First-principles data

DFT-HSE06 predicts that PbSi3 [C2/m, monoclinic] has a formation energy of 0.30 eV per atom.
r2SCAN+U predicts that ZnCr2O4 [P1, triclinic] has a ⟨q_Bader⟩(Zn) of 1.34 e, a ⟨q_Bader⟩(Cr) of 1.85 e and a ⟨q_Bader⟩(O) of -1.26 e.